DFT results

Q: What does r2SCAN with HSE06 band edges give for N_O in monoclinic NaErO₂ (C2/c, monoclinic) (Wyckoff site 8f, x = 0.23, y = 0.31, z = 0.71, optimal growth conditions for forming this defect)?
A: The E_form at the VBM (q = +2) is 0.02 eV, the E_form at the VBM (q = +1) is 0.61 eV, the E_form at the VBM (q = 0) is 1.91 eV and the E_form at the VBM (q = -1) is 4.41 eV.

Task: estimate the r2SCAN with HSE06 band edges result for Oᵢ in high-temperature BaGeO₃ (in the growth limit that most favours this defect).
Answer: E_form at the VBM (q = +2) 0.72 eV, E_form at the VBM (q = +1) 0.81 eV, E_form at the VBM (q = 0) 2.17 eV, E_form at the VBM (q = -1) 5.13 eV and E_form at the VBM (q = -2) 8.39 eV

Task: estimate the r2SCAN+rVV10 with HSE06 band edges result for Zr_Sn in monoclinic Zr₃Sn₂Se₈ (C2/m, monoclinic) (in the growth limit that most favours this defect) (remark: further charges may be stable).
Answer: E_form at the VBM (q = +2) -0.38 eV, E_form at the VBM (q = +1) 0.51 eV and E_form at the VBM (q = 0) 1.41 eV

Q: What does r2SCAN with HSE06 band edges give for Si_Ga in trigonal ordered AgGa₀.₅Al₀.₅O₂ (P-3m1, trigonal) (in equilibrium with the competing phases the host would decompose into)?
A: The E_form at the VBM (q = +1) is -0.38 eV and the E_form at the VBM (q = 0) is 1.99 eV.

Task: estimate the r2SCAN with HSE06 band edges result for C_O in ceria (CeO₂) (in the growth limit that most favours this defect) (remark: further charges may be stable).
Answer: E_form at the VBM (q = -1) 7.71 eV and E_form at the VBM (q = -2) 10.23 eV

Task: estimate the r2SCAN with HSE06 band edges result for V on Pt's site in BaSm2PtO5 (P4/mbm) (in the growth that favours it most).
Answer: E_form at the VBM (q = +2) 1.58 eV, E_form at the VBM (q = +1) 2.69 eV, E_form at the VBM (q = 0) 4.96 eV, E_form at the VBM (q = -1) 8.34 eV and E_form at the VBM (q = -2) 11.41 eV

Q: What does r2SCAN+rVV10 with HSE06 band edges give for praseodymium incorporated on the copper sublattice in CuAlSnSe4 (No. 82) (under the most favorable growth conditions for the defect) (remark: further charges may be stable)?
A: The E_form at the VBM (q = +2) is 1.29 eV, the E_form at the VBM (q = +1) is 2.22 eV and the E_form at the VBM (q = 0) is 3.02 eV.

Q: What does r2SCAN with HSE06 band edges give for F_O in orthorhombic MgHf₂O₅ (Cmcm, orthorhombic) (Wyckoff site 8f, x = 0, y = 0.05, z = 0.11, optimal growth conditions for forming this defect)?
A: The E_form at the VBM (q = +1) is -4.20 eV and the E_form at the VBM (q = -1) is 7.31 eV.

Task: estimate the r2SCAN+rVV10 with HSE06 band edges result for Cs vacancy in CsAgHfTe3 (P21/m) (in the growth that favours it most).
Answer: E_form at the VBM (q = 0) 0.39 eV and E_form at the VBM (q = -1) 0.42 eV

Q: What does r2SCAN with HSE06 band edges give for interstitial H in Zn2SnSiAs4 (I-4) (in the growth that favours it most)?
A: The E_form at the VBM (q = +1) is 1.05 eV and the E_form at the VBM (q = -1) is 2.64 eV.

Q: What does r2SCAN with HSE06 band edges give for Oᵢ in monoclinic ordered In₁.₇₅Ga₀.₂₅O₃ (C2/c, monoclinic) (in the growth limit that most favours this defect) (remark: further charges may be stable)?
A: The E_form at the VBM (q = +2) is 1.40 eV, the E_form at the VBM (q = +1) is 1.90 eV, the E_form at the VBM (q = 0) is 2.77 eV, the E_form at the VBM (q = -1) is 5.19 eV and the E_form at the VBM (q = -2) is 7.51 eV.

Q: What does r2SCAN with HSE06 band edges give for Mn_Zn in orthorhombic ZnInAlO₄ (Cmcm, orthorhombic) (in the growth limit that most favours this defect) (remark: further charges may be stable)?
A: The E_form at the VBM (q = +3) is -1.89 eV, the E_form at the VBM (q = +2) is -2.05 eV and the E_form at the VBM (q = +1) is -1.55 eV.

Q: What does r2SCAN with HSE06 band edges give for F_O in orthorhombic SrSc₂O₄ (Pnma, orthorhombic) (4c site (0.38, 0.25, 0.52), most favorable growth conditions for this defect) (remark: further charges may be stable)?
A: The E_form at the VBM (q = +1) is -3.74 eV and the E_form at the VBM (q = 0) is 1.30 eV.

Q: What does r2SCAN with HSE06 band edges give for P_Si in tetragonal MnAlSi (I4mm, tetragonal) (in the growth limit that most favours this defect) (remark: further charges may be stable)?
A: The E_form at the VBM (q = 0) is 1.98 eV.

Q: What does r2SCAN with HSE06 band edges give for S_Se in ferroselite (FeSe₂) (in the growth limit that most favours this defect)?
A: The E_form at the VBM (q = +1) is -0.15 eV and the E_form at the VBM (q = 0) is 0.18 eV.

Task: estimate the r2SCAN+rVV10 with HSE06 band edges result for Mn_Mg in monoclinic Ca₅MgTe₆ (C2/m, monoclinic) (in the growth limit that most favours this defect).
Answer: E_form at the VBM (q = -1) 2.62 eV and E_form at the VBM (q = -2) 5.74 eV